Computed values

At the r2SCAN level, CoPd₂Cu₃Sn₆ in P3m1, no. 156 shows a volume of the unit cell (12 atoms) of 225.3 Å³.
At the rVV10 level, VSe₅ in Cmcm, no. 63 shows a volume of the unit cell of 592.7 Å³ and a number of atoms in the cell of 24.